Simulation summary

According to PET-OMAD-S (machine-learned potential), TiAl (titanium monoaluminide) in P-6m2, no. 187 has a lowest optical phonon at the zone centre (negative if imaginary) of 165.2 cm⁻¹, a mean linear thermal expansion coefficient at 300 K of 11.90 10⁻⁶/K, a thermal expansion coefficient across the c axis at 300 K of 46.78 10⁻⁶/K, a thermal expansion coefficient along the c axis at 300 K of -57.87 10⁻⁶/K, a mean Grüneisen parameter at 300 K of 1.298 and a heat capacity at constant pressure at 300 K of 46.60 J/(mol K). Experiment gives TiAl (P4/mmm) a linear thermal expansion coefficient of 11.43 10⁻⁶/K (293 to 1343 K) and a heat capacity of 49.24 J/(mol K) (298 K). Experiment gives TiAl (γ, P4/mmm) a linear thermal expansion coefficient of 11 10⁻⁶/K (polycrystal, 300 K). At the PET-OMAD-S (machine-learned potential) level, ZrSiN2O in Cc shows a lowest optical phonon at the zone centre (negative if imaginary) of 139.6 cm⁻¹, a mean linear thermal expansion coefficient at 300 K of -0.463 10⁻⁶/K, a mean Grüneisen parameter at 300 K of -0.111, a heat capacity at constant pressure at 300 K of 82.90 J/(mol K) and an entropy at 298.15 K of 78.15 J/(mol K). According to DFT-PBEsol, Cd3MgS4 in P-43m, no. 215 has a lowest optical phonon at the zone centre (negative if imaginary) of 48.21 cm⁻¹, a mean linear thermal expansion coefficient at 300 K of 3.793 10⁻⁶/K, a mean Grüneisen parameter at 300 K of 0.440, a heat capacity at constant pressure at 300 K of 183.04 J/(mol K) and an entropy at 298.15 K of 269.44 J/(mol K). According to PET-OMAD-S (machine-learned potential), BaSr2S3 in P-3m1 has a lowest optical phonon at the zone centre (negative if imaginary) of 73.16 cm⁻¹, a mean linear thermal expansion coefficient at 300 K of 14.32 10⁻⁶/K, a thermal expansion coefficient across the c axis at 300 K of 17.23 10⁻⁶/K, a thermal expansion coefficient along the c axis at 300 K of 8.497 10⁻⁶/K, a mean Grüneisen parameter at 300 K of 1.460 and a heat capacity at constant pressure at 300 K of 145.62 J/(mol K). According to DFT-PBEsol, half-Heusler AsIrZr has a lowest optical phonon at the zone centre (negative if imaginary) of 174.7 cm⁻¹, a mean linear thermal expansion coefficient at 300 K of 6.754 10⁻⁶/K, a mean Grüneisen parameter at 300 K of 1.695, a heat capacity at constant pressure at 300 K of 71.16 J/(mol K) and an entropy at 298.15 K of 97.05 J/(mol K). According to DFT-r2SCAN, CN3Ti4 in Pmmm, no. 47 has a lowest optical phonon at the zone centre (negative if imaginary) of 169.7 cm⁻¹, a mean linear thermal expansion coefficient at 300 K of 6.533 10⁻⁶/K, a mean Grüneisen parameter at 300 K of 1.802, a heat capacity at constant pressure at 300 K of 146.96 J/(mol K) and an entropy at 298.15 K of 114.00 J/(mol K). At the DFT-PBEsol level, AuCa2P in Fm-3m, no. 225 shows a lowest optical phonon at the zone centre (negative if imaginary) of 81.22 cm⁻¹, a mean linear thermal expansion coefficient at 300 K of 16.67 10⁻⁶/K, a mean Grüneisen parameter at 300 K of 1.667, a heat capacity at constant pressure at 300 K of 97.88 J/(mol K) and an entropy at 298.15 K of 157.96 J/(mol K). According to PET-OMAD-S (machine-learned potential), As3Sc4Se in Pm-3m, no. 221 has a lowest optical phonon at the zone centre (negative if imaginary) of 99.06 cm⁻¹, a mean linear thermal expansion coefficient at 300 K of 11.55 10⁻⁶/K, a mean Grüneisen parameter at 300 K of 1.588, a heat capacity at constant pressure at 300 K of 189.28 J/(mol K) and an entropy at 298.15 K of 238.96 J/(mol K). At the DFT-r2SCAN level, Cr3Si-type Nb3Rh shows a lowest optical phonon at the zone centre (negative if imaginary) of 110.5 cm⁻¹, a mean linear thermal expansion coefficient at 300 K of 5.633 10⁻⁶/K, a mean Grüneisen parameter at 300 K of 1.540, a heat capacity at constant pressure at 300 K of 97.28 J/(mol K) and an entropy at 298.15 K of 132.32 J/(mol K). According to DFT-r2SCAN, LaZr3N4 in Pm-3m has a lowest optical phonon at the zone centre (negative if imaginary) of 92.25 cm⁻¹, a mean linear thermal expansion coefficient at 300 K of 10.54 10⁻⁶/K, a mean Grüneisen parameter at 300 K of 2.591, a heat capacity at constant pressure at 300 K of 177.44 J/(mol K) and an entropy at 298.15 K of 199.68 J/(mol K). At the PET-OMAD-S (machine-learned potential) level, InAlPSb in P2221 shows a lowest optical phonon at the zone centre (negative if imaginary) of 43.33 cm⁻¹, a mean linear thermal expansion coefficient at 300 K of 4.021 10⁻⁶/K, a mean Grüneisen parameter at 300 K of 0.492, a heat capacity at constant pressure at 300 K of 91.28 J/(mol K) and an entropy at 298.15 K of 134.36 J/(mol K). According to PET-OMAD-S (machine-learned potential), IrRuW2 in P4/mmm, no. 123 has a lowest optical phonon at the zone centre (negative if imaginary) of 106.9 cm⁻¹, a mean linear thermal expansion coefficient at 300 K of 7.371 10⁻⁶/K, a mean Grüneisen parameter at 300 K of 2.630, a heat capacity at constant pressure at 300 K of 97.36 J/(mol K) and an entropy at 298.15 K of 144.32 J/(mol K).